According to PET-MAD-S 1.6 (machine-learned potential), the trigonal Ge3C(11-20) surface (No. 156) (3.6 Å slab) has a surface energy of 0.48 J m⁻². At the r2SCAN+rVV10 level, the (10-10) surface of Ba3BiN (P63/mmc) shows a surface energy of 0.55 J m⁻². According to PET-OMat-S (machine-learned potential), the (010) surface of PtPdGe2 (Pmc21) (12.3 Å film) has a surface energy of 1.35 J m⁻². According to PBE+D4, the rhombohedral lithium aluminum disulfide(11-20) surface (No. 160) (9.5 Å slab) (remark: doubtful: it includes the strain energy of another functional's geometry) has a surface energy of 0.48 J m⁻². According to r2SCAN meta-GGA, the tetragonal dinickel boride(101) surface (No. 140) (6.4 Å slab) has a surface energy of 2.50 J m⁻². According to revPBE, the trigonal dicerium trioxide(0001) surface (No. 164) (11.9 Å slab) (remark: doubtful: it includes the strain energy of another functional's geometry) has a surface energy of 0.40 J m⁻². At the DFT-LDA level, the (110) surface of Fe2CoNi (Pmmm) (4.0 Å film) (remark: doubtful: it includes the strain energy of another functional's geometry) shows a surface energy of 3.03 J m⁻². At the PET-MAD-S 1.6 (machine-learned potential) level, the rhombohedral CaSrBr4(11-20) surface (No. 166) (5.2 Å slab) shows a surface energy of 0.20 J m⁻². At the PET-OMat-S (machine-learned potential) level, the tetragonal Ni2CoSi6(100) surface (No. 139) (7.6 Å slab) shows a surface energy of 1.38 J m⁻². At the MEAM (force field) level, the (110) surface of L10 FePd (P4/mmm) (9.6 Å film) shows a surface energy of 2.06 J m⁻². According to r2SCAN+rVV10, the D022-Ga3Ti(001) surface has a surface energy of 1.78 J m⁻². According to r2SCAN+rVV10, the rhombohedral AuBa2O2I(10-14) surface (No. 166) has a surface energy of 0.44 J m⁻². According to r2SCAN meta-GGA, the orthorhombic Ag4Dy3Ge4(121) surface (No. 71) has a surface energy of 1.07 J m⁻². According to r2SCAN meta-GGA, the monoclinic Al2Sc3N5(100) surface (No. 12) (8.8 Å slab) has a surface energy of 3.09 J m⁻². According to MEAM (force field), the (100) surface of CoPd (C2/m) (13.1 Å film) has a surface energy of 1.83 J m⁻². According to r2SCAN+D3(BJ), the hexagonal SnCu2Ag(11-20) surface (No. 187) (8.1 Å slab) (remark: doubtful: it includes the strain energy of another functional's geometry) has a surface energy of 1.14 J m⁻². At the PET-OMAD-S (machine-learned potential) level, the (0001) surface of alpha-quartz GeO2 (P3121) (11.6 Å film) shows a surface energy of 0.58 J m⁻². At the EAM (force field) level, the (110) surface of WFe2Al (Fm-3m) (8.3 Å film) (remark: not the ground state) shows a surface energy of 1.84 J m⁻². According to r2SCAN meta-GGA, the orthorhombic CdAg3Mg2La3(122) surface (No. 38) has a surface energy of 0.91 J m⁻². According to DFT (PBE), the orthorhombic NbTaO5(100) surface (No. 31) (7.7 Å slab) has a surface energy of 0.59 J m⁻². At the MACE-MPA-0 (machine-learned potential) level, the tetragonal GeSi2C2Sn(100) surface (No. 119) (6.9 Å slab) shows a surface energy of 1.06 J m⁻². At the r2SCAN meta-GGA level, the rhombohedral Ag4Pd9Ba4(0001) surface (No. 166) shows a surface energy of 0.34 J m⁻². At the DFT (PBE) level, the (001) surface of rock-salt ScN (Fm-3m) (6.7 Å film) (remark: doubtful: it includes the strain energy of another functional's geometry) shows a surface energy of 1.15 J m⁻². According to r2SCAN meta-GGA, the cubic NiY(211) surface (No. 221) (spin-restricted) has a surface energy of 1.29 J m⁻².